Q: What does optB88-vdW give for CsRbAuP (P2_1/m, no. 11)?
A: The formation energy is -0.57 eV/atom.

Q: What does r2SCAN+rVV10 give for Y4Bi2N (I4/mmm, no. 139)?
A: The quadrupole coupling size (N) is 1.87 MHz and the highest NQR line (N) is 1.40 MHz.